Simulation summary

Task: estimate the r²SCAN+rVV10 result for AgBa10Na9Te10F10 in P-4.
Answer: cell volume V (Z = 1) 1071 Å³ and volume per atom 26.78 Å³